Crystal & Space group & System & Method & Remark & Result & observed \\
\hline
orthorhombic CaZn$_{2}$GaGe & Imm2, No. 44 & - & r2SCAN & - & plasma frequency 4.82 eV; RMS Fermi velocity 9.55 ×10⁵ m/s; ρλ 21.6 ×10⁻¹⁶ Ω m²; ω$_{p}$,min 2.91 eV; max. plasma freq. 5.71 eV; ρ × λ (best axis) 15.6 ×10⁻¹⁶ Ω m² & - \\
monoclinic Sr$_{2}$Ti$_{4}$O$_{9}$F$_{2}$ & C2/m, No. 12 & - & r2SCAN shifted to the HSE06 gap & - & zero-frequency electronic refractive index 2.06; electronic contribution to the dielectric constant 4.23; n at 589 nm 2.12; optical birefringence (λ → ∞) 0.056; birefringence value (Δn) at λ = 589 nm 0.062; reciprocal dispersive power 25 & - \\
HfWRe2N6 & C2221 & - & r2SCAN & - & mean atomic volume 11.3 Å^3/atom & - \\
amorphous Si$_{21.6}$Y$_{15}$O$_{58.3}$N$_{5.1}$ & - & - & r2SCAN & a learned potential made the glass & energy of formation -3.111 eV per atom & - \\
monoclinic Pt$_{3}$PdCoNiSi$_{6}$ & Pm, No. 6 & - & OFR2 & doubtful: it includes the strain energy of another functional's geometry & ΔE$_{f}$ -0.50 eV per atom & - \\
monoclinic NaCa$_{2}$YFe$_{2}$Nb$_{2}$O$_{12}$ & Cc, No. 9 & - & HSE06 & - & average altermagnetic splitting ⟨ΔE⟩ from HSE06 0.053 eV & - \\
monoclinic BaEr$_{2}$Si$_{3}$O$_{10}$ & P2$_{1}$/m, No. 11 & - & r2SCAN & - & Fröhlich α (electrons) 2.56; E$_{b}$ (electron polaron) 147 meV; m*$_{pol}$ (electron) 0.77 mₑ; average ħω_LO 55 meV & - \\
monoclinic Sr$_{3}$SeO$_{6}$ & P2$_{1}$/c, No. 14 & - & r2SCAN & - & energy above the convex hull 26 meV atom⁻¹; E$_{coh}$ 4.79 eV per atom; calculated density 5.25 g/cm^3 & - \\
cubic V & Pm$\bar{3}$n, No. 223 & - & r2SCAN & - & calculated density 6.260 g/cm^3; mean nearest-neighbor separation 2.452 Å; cell length a 4.764 Å; average distance from V to its 12 nearest neighbors 2.723 Å & V (Im-3m): density = 6100 kg/m³ (at STP) \\
monoclinic Ti$_{6}$CN$_{2}$ & C2/m, No. 12 & - & derived from r2SCAN and from the RPA on formation and cohesion (on r2SCAN's orbitals) & - & absolute deviation of the functional's formation energy E$_{f}$ from the RPA value 0.123 eV per atom & - \\
monoclinic Dy$_{3}$Sc$_{2}$S$_{7}$ & C2/m, No. 12 & - & r2SCAN & - & maximum ρλ over the transport axes 457 ×10⁻¹⁶ Ω m² & - \\
rhombohedral K$_{3}$Na$_{3}$CdCl$_{8}$ & R$\bar{3}$m, No. 166 & - & r2SCAN+rVV10 & - & d$_{NN}$(Cd–Cl) 2.66 Å; d$_{NN}$(Na–Cl) 2.81 Å; d$_{NN}$(K–Cl) 3.07 Å & - \\
Zr2AgGa3 & Cm & - & r2SCAN & - & imaginary part of the dielectric constant due to interband transitions at 0.5 eV 50; imaginary part of the dielectric constant due to interband transitions at 0.75 eV 44; imaginary part of the dielectric constant due to interband transitions at 1 eV 31; imaginary part of the dielectric constant due to interband transitions at 1.25 eV 24; imaginary part of the dielectric constant due to interband transitions at 1.5 eV 22; imaginary part of the dielectric constant due to interband transitions at 2 eV 20 & - \\
In3AlN2As2 & Cm & - & PBEsol & - & density of states within about 0.2 eV of the Fermi energy 0.060 states/eV per atom & - \\
monoclinic Ca$_{2}$Pd$_{3}$O$_{8}$ & C2/m, No. 12 & temperature: 600 K & r2SCAN & - & wavenumber below which vibrational modes carry 50% of the heat current 76 cm⁻¹; wavenumber below which vibrational modes carry 90% of the heat current 193 cm⁻¹ & - \\
BeAl2SiN4 & I-42m & - & HSE06 & - & theoretical min. direct gap 4.69 eV & - \\
Im-3m Cr(100) on I-42d AgGaS2(101) & - & - & r2SCAN+rVV10 with HSE06 band edges & this method failed a lab check: a barrier's change between two metals on one substrate & Schottky barrier height for electrons 0.96 eV; Schottky barrier height for holes 1.31 eV & - \\
cubic Mn$_{3}$CoSi & P2$_{1}$3, No. 198 & (110) slab & r2SCAN & - & γ$_{surf}$ 1.97 J m-2 & - \\
hexagonal RbIn$_{2}$TlSe$_{4}$ & P$\bar{6}$m2, No. 187 & (10$\bar{1}$0) biaxial strain, ε$_{∥}$ = +2%, ε$_{⊥}$ = 0 & PBEsol & without LO-TO splitting & top zone-centre optical mode 195 cm⁻¹ & - \\
triclinic Ca$_{4}$TiN$_{4}$ & P$\bar{1}$, No. 2 & - & r2SCAN & - & single-axis rms displacement u$_{rms}$ (Ca, 0 K) 0.048 Å; single-axis rms displacement u$_{rms}$ (Ti, 0 K) 0.037 Å; single-axis rms displacement u$_{rms}$ (N, 0 K) 0.060 Å & - \\
monoclinic SrV$_{4}$O$_{10}$ & Cm, No. 8 & - & r2SCAN+U shifted to the HSE06 gap & - & zero-frequency electronic refractive index 2.43; electronic contribution to the dielectric constant 5.92; n at 589 nm 2.57; optical birefringence (λ → ∞) 0.612; birefringence value (Δn) at λ = 589 nm 1.063; threshold energy for direct absorption of 1 per micrometer 1.69 eV & - \\
trigonal KLiTcBr$_{6}$ & P$\bar{3}$1c, No. 163 & - & r2SCAN+rVV10 shifted to the HSE06 gap & - & zero-frequency electronic refractive index 1.99; electronic contribution to the dielectric constant 3.96; n at 589 nm 2.12; optical birefringence (λ → ∞) 0.032; birefringence value (Δn) at λ = 589 nm 0.054; reciprocal dispersive power 8.2 & - \\
monoclinic SrLaCuSe$_{3}$ & P2$_{1}$/m, No. 11 & - & r2SCAN+rVV10 shifted to the HSE06 gap & - & zero-frequency electronic refractive index 2.49; electronic contribution to the dielectric constant 6.20; n at 589 nm 2.73; optical birefringence (λ → ∞) 0.104; birefringence value (Δn) at λ = 589 nm 0.161; threshold energy for direct absorption of 1 per micrometer 2.31 eV & - \\
orthorhombic Ba$_{3}$AcS$_{4}$ & Cmmm, No. 65 & - & r2SCAN+rVV10 & - & ΔE$_{f}$ -2.42 eV per atom & - \\
Pnma Ni2Si(001) on P4/nmm SnO(001) & - & - & r2SCAN+rVV10 & this method failed a lab check: work of separation & interface separation energy 1.26 J m-2 & - \\
triclinic BaAg$_{2}$ZnF$_{8}$ & P$\bar{1}$, No. 2 & temperature: 300 K & r2SCAN & - & frequency at 50% cumulative lattice thermal conductivity for 100 nm grains 48 cm⁻¹; frequency at 90% cumulative lattice thermal conductivity for 100 nm grains 195 cm⁻¹ & - \\
tetragonal BaAu$_{2}$Se$_{2}$ & I4$_{1}$/amd, No. 141 & conduction electrons & r2SCAN + SOC & - & peak thermoelectric power factor per relaxation time at 300 K 6.3 ×10¹⁰ W/(m K² s); peak thermoelectric power factor per relaxation time at 600 K 17 ×10¹⁰ W/(m K² s); peak thermoelectric power factor per relaxation time at 900 K 32 ×10¹⁰ W/(m K² s) & - \\
4Hb-TaSe$_{2}$ & P6$_{3}$/mmc, No. 194 & - & r2SCAN+D4 & - & interlayer slip barrier per unit area 1.73 meV/Å²; energy barrier for interlayer sliding at the more resistant gap if two exist 1.73 meV/Å² & - \\
Ca2NpN3 & C2/m & - & r2SCAN & - & average Ca Bader charge 1.45 e; average Np Bader charge 2.17 e; average N Bader charge -1.69 e & - \\
AuSn(10$\bar{1}$1)/RbCaF$_{3}$(100) junction & - & - & r2SCAN+rVV10 & this method failed a lab check: work of separation & interface separation energy 0.45 J m-2 & - \\
Pr2GaAl2Ge & Pmm2 & - & r2SCAN & - & ΔE$_{f}$ -0.70 eV per atom & - \\
trigonal Ti$_{3}$NbC$_{2}$P$_{2}$ & P3m1, No. 156 & - & r2SCAN & - & 11 component of the elastic stiffness tensor in Voigt notation 341 GPa; 12 component of the elastic stiffness tensor in Voigt notation 115 GPa; 13 component of the elastic stiffness tensor in Voigt notation 137 GPa; 33 component of the elastic stiffness tensor in Voigt notation 399 GPa; 44 component of the elastic stiffness tensor in Voigt notation 189 GPa; 14 component of the elastic stiffness tensor in Voigt notation -8.2 GPa & - \\